crystal	symmetry	case	functional	result	measured
orthorhombic SnZn5Sc2	Cmcm, #63	-	r²SCAN	density of states at the Fermi level with spin-orbit coupling 0.35 per eV per atom	-
MgZnGe2O6	C2/c	-	MACE-MPA-0 (machine-learned potential)	B0 68 GPa	-
orthorhombic barium monoferrite (BaFe2O4)	Cmc21, #36	-	HSE	clamped-ion dielectric permittivity ε(∞) 3.91; refractive index n 1.98; linear birefringence 0.075; optical reflectivity at photon energies below Eg 0.108; electronic polarizability αe 12.8 Å³ per formula unit	-
D019 Co3W	P63/mmc, #194	-	MS1	N(E) within ~0.2 eV of EF 0.580 states/eV per atom; spin polarisation near the Fermi level 23.43 %; maximum local spin moment 0.700 μB	-
monoclinic B8O	Cm, #8	-	r²SCAN	Kurtz–Perry effective second-harmonic generation coefficient dKP 4.79 pm/V; maximum second-order NLO coefficient d for co-polarized fundamental and SH waves 7.94 pm/V; Miller's rule coefficient Δ 0.031 pm/V	-
Fe2Sn3	P-4c2	-	r²SCAN	degree of spin polarisation at the Fermi energy -3 %	-
monoclinic Rb2HfO4	C2/c, #15	-	HSE	calculated direct band gap 5.47 eV; calculated band gap with SOC 5.41 eV	-
tetragonal Mo5Nb4Hf	P4/mmm, #123	-	r²SCAN	electronic DOS at the Fermi energy 0.79 per eV per atom	-
orthorhombic AcTeBr	Pnma, #62	-	r²SCAN+rVV10	electric field gradient (EFG) Vzz at actinium nuclei 2.21 ×10²¹ V/m²; actinium electric field gradient (EFG) asymmetry parameter 0.45; electric field gradient (EFG) Vzz at tellurium nuclei -8.14 ×10²¹ V/m²; tellurium electric field gradient (EFG) asymmetry parameter 0.06; electric field gradient (EFG) Vzz at bromine nuclei 7.96 ×10²¹ V/m²; bromine electric field gradient (EFG) asymmetry parameter 0.19	-
orthorhombic C5H10CdN4O4S2	P212121, #19	at a pressure of 2 GPa	CHGNet 0.3.0+D3(BJ) (machine-learned potential)	lowest ω_opt(Γ) (< 0 if imaginary) 25.91 1/cm	-
rhombohedral UK2CsF6	R3, #146	-	r²SCAN+U	magnitude of the U spin magnetic moment with spin-orbit coupling 2.35 μB; net spin moment μS from a spin-orbit calculation 2.90 μB per formula unit	-
rhombohedral InMoMg2O6	R3, #146	-1% (0001) biaxial strain	HSE	maximum local spin moment 0.871 μB; strain energy Es 2.566 meV/atom; mean in-plane stress σ∥ (positive = tensile) -3.488 GPa	-
orthorhombic CoMn2Hf3	Pmmm, #47	-	r²SCAN	log-log slope of magnetic moment versus volume 1.74; hydrostatic bulk modulus 129 GPa	-
cubic AuNiTa6	Pm-3, #200	-	r²SCAN	avg. Bader charge (Ta) 0.48 e; avg. Bader charge (Ni) -1.02 e; avg. Bader charge (Au) -1.88 e	-
monoclinic magnesium tetraphosphide (MgP4)	P21/c, #14	-	r²SCAN	frequency of the strongest IR mode 349 1/cm; band strength A of the most intense IR absorption 181 km/mol; total infrared intensity 1014 km/mol; highest polar longitudinal optical phonon frequency 473 1/cm	-
monoclinic BaCuTe2O6	C2/c, #15	temp. 300 K	r²SCAN	lattice thermal conductivity along the a axis 1.4 W/(m·K); b-axis lattice thermal conductivity 2.2 W/(m·K); lattice thermal conductivity κl in the c direction 1.9 W/(m·K)	-
51R-SiC	R3m	(01-12) surface, ending in C (out of Si3C3) over SiC (out of Si5C5), Si2C2 (out of Si3C3), half a plane of Si2C2 and Si2C2, from the bulk band edges	r²SCAN	E_vac − E_CBM 3.58 eV	SiC (6H, P63mc): surface electron affinity = 3.7 eV (300 K)
monoclinic LuLa2Mg3N3O3	C2/m, #12	-	GGA-PBEsol	me* 0.30 m0	-
Tm2Cu2In	P4/mbm	-	r²SCAN	1D u_rms(Tm) at 298 K 0.090 Å; 1D u_rms(Cu) at 298 K 0.098 Å; 1D u_rms(In) at 298 K 0.099 Å	-
monoclinic ScNaCl4	C2/c, #15	-	r²SCAN+rVV10	electron DOS effective mass 6.3 m0; electron effective density of states (Nc) at 300 K 4e+20 cm⁻³; spacing of the two lowest CBs 0.00 eV; effective mass of holes 2.6 m0; hole DOS mass mdh 3.4 m0; effective density of states in the valence band at 300 K 1.6e+20 cm⁻³	-
elpasolite AlNaRb2F6	-	-	r²SCAN	cell volume per atom 14.2 Å3/atom	-
vertical SnS2/BiTeI heterostructure of monolayers	-	-	r²SCAN+rVV10	areal binding energy 11.15 meV/Å²; interface spacing 3.539 Å	-
triclinic NH4OsCl6	P-1, #2	-	r²SCAN+rVV10	E above hull 0.0 meV/atom; cohesive energy Ec 3.28 eV/atom; mass density 3.45 g/cm³; formation enthalpy with spin-orbit coupling -0.731 eV/atom	-
orpiment (As2S3)	P21/c	electrons	r²SCAN + SOC	thermopower S with 1e+18 carriers/cm³ at 900 K -750 μV K⁻¹; thermopower S with 1e+19 carriers/cm³ at 900 K -551 μV K⁻¹; thermopower S with 1e+20 carriers/cm³ at 900 K -353 μV K⁻¹; thermopower S with 1e+21 carriers/cm³ at 900 K -158 μV K⁻¹	-